Simulation summary

r2SCAN+rVV10 with HSE06 band edges predicts that a selenium-site vacancy in cesium cadmium tin selenide Cs2CdSn3Se8 (space group P212121, No. 19) (Wyckoff position 4a at (0.03, 0.87, 0.46), chemical potentials most favourable to the defect) (remark: further charges may be stable) has a defect formation energy with EF halfway between the VBM and CBM of 0.71 eV. r2SCAN meta-GGA gives the copper ruthenium silicide CuRuSi2 (space group P4/mmm, No. 123) a crystallographic density Dx of 7.228 g/cc, an average distance from each atom to its closest neighbor of 2.529 Å, a lattice constant a of 2.960 Å, a unit cell dimension c of 17.36 Å and an average of the 14 shortest interatomic distances from the Si site of 2.714 Å. AM05 gives Pt2Cu5Ni (space group I4/mmm) (+2% biaxial strain in the (100) plane) (remark: doubtful: the average over energy may be far from the value at the Fermi level itself, and can even change the other way) a density of states N(E) averaged over approximately EF ± 0.2 eV of 0.756 states/eV per atom. r2SCAN+U gives the barium manganese tin oxide Ba3MnSn2O9 (space group P-3m1, No. 164) a root-mean-square displacement of Ba along one axis at 0 K of 0.033 Å, a root-mean-square displacement of Mn along one axis at 0 K of 0.035 Å, a root-mean-square displacement of Sn along one axis at 0 K of 0.028 Å and a root-mean-square displacement of O along one axis at 0 K of 0.058 Å. HSE06 hybrid DFT gives CsW2(NO2)F14 (space group P-1) a computed band gap Eg of 5.7 eV. DD-RSH-CAM with spin-orbit coupling predicts that chalcopyrite MgSnAs2 (space group I-42d, No. 122) has a computed DD-RSH-CAM minimum direct gap minus fundamental gap of 0.00 eV. r2SCAN+rVV10 predicts that the magnesium titanium sulfide MgTi3S6 (space group P-3m1, No. 164) has an αs (opaque sample) of 70 %, a luminous transmittance of a 10 nm thick film of 51 %, a spectral width of the indefinite-permittivity range of 0.00 eV and a mean interband ε″ (800–2500 nm) of 7.5. r2SCAN meta-GGA predicts that intermetallic CaPdSn (space group P-62m, No. 189) has a partial DOS of Ca 3d states at EF per eV and Ca atom of 0.35, a partial DOS of Pd 4d states at EF per eV and Pd atom of 0.17, a partial DOS of Sn 5s states at EF per eV and Sn atom of 0.028 and a partial DOS of Sn 5p states at EF per eV and Sn atom of 0.55. r2SCAN meta-GGA gives Y2Ni4AsP3 (space group P-4m2, No. 115) a modulus of elasticity in shear of 63.8 GPa, an E of 168 GPa, a Poisson's ratio (μ) of 0.31, a crystallographic density Dx of 6.61 g/cc, a bulk modulus B of 149 GPa and a universal anisotropic index of 0.25. r2SCAN and r2SCAN+rVV10 predicts that WMoSe3S (space group P-6m2) (remark: signs depend on the cell's orientation) has a linear electro-optic coefficient r22 of 0.31 pm/V. r2SCAN meta-GGA predicts that Y3Si5 on Si(001), with segregated Se has an interfacial energy γ of 0.68 J m⁻². r2SCAN meta-GGA predicts that intermetallic LaPdCd2 (space group Cmcm, No. 63) has a first-neighbor distance r(Pd–Cd) of 2.85 Å and a first-neighbor distance r(La–Pd) of 2.87 Å. r2SCAN+U predicts that monoclinic CeTaO4 (space group P21/c, No. 14) has a valence band edge splitting ΔEv between spin channels of 2.91 eV and an opposite-spin conduction band edge above the CBM of 0.03 eV. PET-OMat, harmonic, on a structure that the potential relaxed and DFT didn't predicts that the barium cobalt sulfide Ba4CoS5 (space group Pmc21, No. 26) has a MLIP-predicted lowest ω_opt(Γ) (< 0 if imaginary) of 11 1/cm, a highest Γ-point phonon frequency without LO-TO splitting (machine-learning potential) of 302 1/cm, a lowest cell-doubling zone-boundary phonon frequency (MLIP, imaginary modes shown as negative) of 6 1/cm, a largest imaginary phonon frequency from a machine-learning potential (given as negative, 0 if none) of 0 1/cm, a highest phonon wavenumber calculated with a machine-learning force field of 302 1/cm and a ⟨ωph⟩ (ML potential) of 138 1/cm. HSE06 hybrid DFT predicts that a vacancy of Zn next to a vacancy of Zn in wurtzite ZnO (space group P63mc) (remark: v_Zn–v_Zn(-4) may not be converged; shallow levels aren't counted) has a minimum stable defect charge q of -4 e. r2SCAN meta-GGA gives intermetallic CaIrIn2 (space group Pnma, No. 62) a formation enthalpy of -0.6 eV atom⁻¹. PET-MAD-S 1.6 (machine-learned potential) predicts that intermetallic La2PtAl3 (space group R-3m, No. 166) (external pressure of 2 GPa) has a lowest Γ-point phonon frequency excluding acoustic modes (imaginary reported as negative) of 82.61 1/cm. r2SCAN meta-GGA predicts that LaNiAl3 (space group I4mm) has a small-sphere absorption in water over the 400–700 nm range of 15 μm²/μm³ and a small-sphere absorption in water over the 700–1350 nm range of 6.3 μm²/μm³. r2SCAN meta-GGA gives InHf2(PO4)3 (space group R-3c) a root-mean-square displacement of In along one axis at 0 K of 0.063 Å, a root-mean-square displacement of Hf along one axis at 0 K of 0.028 Å, a root-mean-square displacement of P along one axis at 0 K of 0.039 Å and a root-mean-square displacement of O along one axis at 0 K of 0.064 Å. DFT (PBEsol) predicts that Rb2PtSe2 (space group Immm) (+3.6% biaxial strain in the (100) plane) has a low-frequency dielectric constant of 11. r2SCAN meta-GGA gives intermetallic Sr3Ir4Zn4 (space group I-43m, No. 217) a per-atom electron population of the occupied Ir(5d) states of 8.5, a normalized first moment of the occupied Ir 5d projected density of states about EF of -2.29 eV, a per-atom electron population of the occupied Zn(3d) states of 10 and a normalized first moment of the occupied Zn 3d projected density of states about EF of -6.96 eV. r2SCAN meta-GGA gives the yttrium zirconium nitride Y2ZrN3 (space group I4/mmm, No. 139) (remark: metallic, and in good metals electrons carry most of the heat) a Pugh ratio (K/G) of 1.35, a speed of sound (longitudinal) of 7.82 km/s, a transverse elastic wave velocity vt of 4.78 km/s, an average speed of sound of 5.27 km/s, a TD of 657 K and a minimum phonon thermal conductivity of 1.7 W/(m·K). HSE06 + SOC gives the interface of Si1−xGex (x = 0.15625) with Si1−xSnx (x = 0.03125) (substrate: Si0.25Ge0.75(110)) a conduction-band offset (Si0.96875Sn0.03125 minus Si0.84375Ge0.15625) of -0.046 eV, a valence-band offset (Si0.84375Ge0.15625 minus Si0.96875Sn0.03125) of 0.027 eV, a computed energy gap of Si0.84375Ge0.15625 of 0.907 eV and a computed energy gap of Si0.96875Sn0.03125 of 0.888 eV. r2SCAN meta-GGA gives an oxygen-site vacancy adjacent to a gallium atom occupying an aluminum lattice site in theta-Al2O3 a binding energy Eb ((Ga(Al)–V(O))^{0} formed from Ga(Al)^{0} + V(O)^{0}, positive if bound) of 1.37 eV and a binding energy Eb ((Ga(Al)–V(O))^{-1} formed from Ga(Al)^{0} + V(O)^{-1}, positive if bound) of 1.58 eV. PBE0 gives the hydrogen interstitial adjacent to a lanthanum-site vacancy in hexagonal La2O3 (space group P-3m1, No. 164) (remark: the host may rearrange around v_La–H_i(0)) a (0/−2) charge transition level above the VBM of 1.82 eV. r2SCAN meta-GGA predicts that intermetallic Mg3Ni4Ga2 (space group C2/m, No. 12) has a main component Vzz of the EFG tensor at Ga of 13.7 ×10²¹ V/m², an asymmetry parameter of the electric field gradient at Ga of 0.37, a magnitude of the Ga quadrupole coupling constant of 56.7 MHz and a highest nuclear quadrupole resonance frequency of gallium of 29.0 MHz. r2SCAN meta-GGA predicts that Li3GaRh2O6 (space group C2/m) has an effective electron mass at 16° to the [101] direction of 2.2 mₑ, an effective mass of electrons along the crystallographic b axis of 3.3 mₑ and an effective electron mass at 14° to the [10−1] direction of 3.6 mₑ. r2SCAN meta-GGA gives the tantalum tungsten carbide TaWC2 (space group P63/mmc, No. 194) a modulus of elasticity in shear of 169.6 GPa and an E of 440 GPa. r2SCAN+rVV10 with HSE06 band edges predicts that arsenic on the germanium site in chalcopyrite CdGeAs2 (space group I-42d, No. 122) (at the allowed chemical potentials that minimize its formation energy) has a formation energy at the VBM for charge state +1 of 0.45 eV, a formation energy at the VBM for charge state 0 of 0.97 eV and a formation energy at the VBM for charge state -1 of 2.15 eV. GAM gives ZnB2SiO6 (space group R-3, No. 148) an effective mass of electrons of 0.60 mₑ. r2SCAN meta-GGA gives the bismuth ruthenium sulfide BiRuS (space group P21/c, No. 14) (temperature: 300 K) a cubic-to-harmonic force ratio in percent at classical thermal displacements of 13, a percent 4-phonon contribution to τ⁻¹ of heat-carrying phonons of 2 and a percentage of κ_lat carried by phonon coherences of 0.00. r2SCAN meta-GGA gives La6RhGe2S14 (space group P1, No. 1) a formation enthalpy of -1.8 eV atom⁻¹.